Computed values

PBEsol+DMFT at 600 K with a fixed double counting predicts that VCo2Ni (R-3m, no. 166) has a relative DMFT spectral weight of the magnetic ions at the poorer gap edge (taken as 0 for no gap or a gap set by a wide band) of 0.00 %.
PBEsol+DMFT at 600 K predicts that Cu2SiO4 (I41/amd, no. 141) (double counting: following, bands: pbesol, kelvin: 600) has a relative DMFT spectral weight of the magnetic ions at the poorer gap edge (taken as 0 for no gap or a gap set by a wide band) of 42 %.
r2SCAN+DMFT at 600 K gives LaMo2O6 (P21) a relative DMFT spectral weight of the magnetic ions at the poorer gap edge (taken as 0 for no gap or a gap set by a wide band) of 40 %.
PBEsol+DMFT at 300 K with a fixed double counting gives NbFe6Al5 (P2/m) (double counting: fixed, bands: pbesol, kelvin: 300) a relative DMFT spectral weight of the magnetic ions at the poorer gap edge (taken as 0 for no gap or a gap set by a wide band) of 0.00 %.